With CHGNet 0.3.0 (machine-learned potential), we obtain for A15 V3Sn ((001) biaxial strain, ε∥ = +1%, ε⊥ = 0) a lowest zone-centre optic mode frequency (negative when imaginary) of 72.84 cm-1. Calculations on C12H32Er2O22 (space group #2) with r²SCAN+rVV10 shifted to the HSE06 gap yield a refractive index extrapolated to infinite wavelength of 1.57, a high-frequency dielectric constant of 2.48, an index of refraction n for 589 nm light of 1.59, a double refraction at long wavelengths of 0.038, a birefringence at 589 nm of 0.041 and an Abbe no. of 67. Calculations on the calcium tin sulfide CaSn2S3 (space group #139) (+0.5% uniaxial strain parallel to [100]) with PET-OMAD-S (machine-learned potential) yield a volume of 23.4 Å³/atom. With DFT-r2SCAN, we obtain for the lead yttrium fluoride PbYF7 (space group #4) a Pb–F nearest-neighbor distance of 2.05 Å and an Y–F nearest-neighbor distance of 2.17 Å.